{"compound": "RbK5Cl6", "space_group": "C2/m, monoclinic", "method": "r2SCAN+rVV10", "distance to the convex hull [meV atom⁻¹]": 4, "cohesive energy per atom [eV/atom]": 3.39, "theoretical density [g/cm³]": 2.20}
{"compound": "(100)-oriented double perovskite Ba2NiMoO6 surface", "system": "terminated by O over 2 Ba, from the bulk band edges", "method": "r2SCAN+U", "VBM depth below vacuum [eV]": 4.17}
{"compound": "HfBi", "space_group": "Cmcm, orthorhombic", "method": "r2SCAN+rVV10", "compression modulus [GPa]": 98}
{"compound": "Y12Co6Si", "space_group": "Im-3, cubic", "method": "r²SCAN", "unscreened plasma frequency [eV]": 1.03, "RMS Fermi velocity [×10⁵ m/s]": 1.39, "product of resistivity and mean free path [×10⁻¹⁶ Ω m²]": 73.0, "degree of spin polarization of the current [%]": 38}
{"compound": "Li2TlMnCl8", "space_group": "P-1", "method": "r2SCAN+U", "d_NN(Mn–Cl) [Å]": 2.32, "d_NN(Li–Cl) [Å]": 2.44, "d_NN(Tl–Cl) [Å]": 2.51}
{"compound": "Sr2PdH4", "space_group": "I4/mmm, tetragonal", "method": "evGW0@r2SCAN", "calculated electronic band gap [eV]": 1.26}
{"compound": "Mg3Ag4Zn4", "space_group": "I4/mmm", "method": "r²SCAN", "real part of the dielectric constant at a wavelength of 633 nm": -11, "absorptive part ε_2 of the complex permittivity for 633 nm light": 19}
{"compound": "Rb2SnAs2S6", "space_group": "P-3, trigonal", "method": "r2SCAN+rVV10", "electron density-of-states effective mass [m₀]": 0.56, "N_C (300 K) [per cm³]": 1.1e+19, "energy separation between the two lowest conduction bands [eV]": 1.42, "m_h* [m₀]": 2.5, "m_h* (DOS) [m₀]": 7.4, "VB effective density of states at room temperature [per cm³]": 5.1e+20}
{"compound": "Pt2Ga3", "space_group": "P-3m1, trigonal", "method": "r²SCAN", "unscreened plasma frequency [eV]": 5.43, "RMS Fermi velocity [×10⁵ m/s]": 8.62, "product of resistivity and mean free path [×10⁻¹⁶ Ω m²]": 15.7, "lowest plasma frequency ω_p [eV]": 4.08, "ω_p,max [eV]": 5.99, "resistivity–mean free path product along the best axis [×10⁻¹⁶ Ω m²]": 13.1}
{"compound": "Nb2Mn3Pt", "space_group": "P63/mmc", "method": "r²SCAN", "Nb 4d PDOS per atom integrated over occupied states": 4.4, "DOS-weighted average of E − E_F over occupied Nb 4d states [eV]": -1.98, "Mn 3d PDOS per atom integrated over occupied states": 5.6, "DOS-weighted average of E − E_F over occupied Mn 3d states [eV]": -2.97, "Pt 5d PDOS per atom integrated over occupied states": 8.8, "DOS-weighted average of E − E_F over occupied Pt 5d states [eV]": -4.50}
{"compound": "RbLaZnBr6", "space_group": "P-31c, trigonal", "method": "r2SCAN+rVV10", "electron density-of-states effective mass [m₀]": 2.1, "N_C (300 K) [per cm³]": 7.4e+19, "energy separation between the two lowest conduction bands [eV]": 0.00, "m_h* [m₀]": 8.7, "m_h* (DOS) [m₀]": 13, "VB effective density of states at room temperature [per cm³]": 1.2e+21}
{"compound": "C7H4Br2O", "space_group": "P2_1/m, monoclinic", "system": "(010) biaxial strain, ε = -1.5%", "method": "HSE06+D3", "calculated electronic band gap [eV]": 2.79}
{"compound": "La5Os2O12", "space_group": "C2/m, monoclinic", "method": "HSE", "max abs(m) in Os atomic spheres [Bohr magnetons]": 0.75, "max abs(m) in O atomic spheres [Bohr magnetons]": 0.13}
{"compound": "Sc3ZnGa2", "space_group": "P-3m1, trigonal", "method": "r²SCAN", "imaginary part of the interband dielectric function at 0.5 eV": 7.5, "imaginary part of the interband dielectric function at 0.75 eV": 8.6, "imaginary part of the interband dielectric function at 1 eV": 13, "imaginary part of the interband dielectric function at 1.25 eV": 27, "imaginary part of the interband dielectric function at 1.5 eV": 33, "imaginary part of the interband dielectric function at 2 eV": 26}
{"compound": "MoVS3Se", "space_group": "P3m1", "system": "neutral S vacancy (site 3 of 6), 36-atom cell, from the pure elements", "method": "HSE06+D3(BJ)", "remark": "doubtful: it includes the strain energy of another functional's geometry", "E_form [eV]": 2.40}
{"compound": "arsenolite (As4O6)", "space_group": "Fd-3m", "method": "r²SCAN", "modulus of elasticity in shear [GPa]": 8, "modulus of elasticity in tension [GPa]": 18, "observed": "As4O6 (amorphous): shear modulus = 4.5 GPa, Young's modulus = 11.9 GPa"}
{"compound": "La3Pd4Ge4", "space_group": "Immm, orthorhombic", "method": "r²SCAN", "atomic volume [Å3/atom]": 20.6}
{"compound": "potassium tetrabromoindate (KInBr4)", "space_group": "Pnna, orthorhombic", "method": "r2SCAN+rVV10", "root-mean-square displacement of bromine atoms along a at 298 K [Å]": 0.194, "b-axis RMS displacement of Br at 298 K [Å]": 0.215, "u_rms,∥c(Br, 298 K) [Å]": 0.209}
{"compound": "Fe in Mo at 800 K", "method": "r²SCAN", "ΔG_seg at grain boundaries [eV]": -0.613, "E_seg,min [eV]": -0.814, "lattice volume expansion per solute atom [Å3]": -2.861}
{"compound": "YCuSb2", "space_group": "P4/nmm", "method": "r²SCAN", "Δ_SC [meV]": 0.042, "London penetration depth λ_L [nm]": 46, "coherence length [nm]": 3000, "renormalized Sommerfeld coefficient γ_0(1 + λ_ep) [mJ/(K² mol of formula units)]": 4.3, "N(E_F) for both spins [per eV per atom]": 0.32, "plasma frequency [eV]": 5.1}
{"compound": "SrRh3Sn2", "space_group": "P6/mmm", "method": "r²SCAN", "unscreened Drude plasma energy [eV]": 4.48, "smallest eigenvalue of the unscreened plasma frequency tensor [eV]": 2.55, "energy of the lowest-lying plasmon [eV]": 13.61, "−ε_1/ε_2 at 633 nm": 0.62, "total solar absorptance of an opaque surface [%]": 40, "fraction of daylight transmitted by a 10-nm-thick film [%]": 37}
{"compound": "Al3O3N", "space_group": "R-3m", "system": "C on O's site, in the growth that favours it most", "method": "r2SCAN with HSE06 band edges", "remark": "further charges may be stable", "ΔE_f(q = -2) with the Fermi energy at the VBM [eV]": 10.70}
{"compound": "La2Pt2Ag3", "space_group": "C2/m, monoclinic", "method": "r²SCAN", "N(E_F) including spin-orbit coupling [per eV per atom]": 0.45}
{"compound": "vanadium pentoxide (V2O5)", "space_group": "Pnma, orthorhombic", "system": "F_O center, 4c position, (x, y, z) = (0.29, 0.25, 0.88)", "method": "r2SCAN+rVV10 with HSE06 band edges", "emission bandwidth at room temperature for hole capture by a center of charge 0 [eV]": 0.43}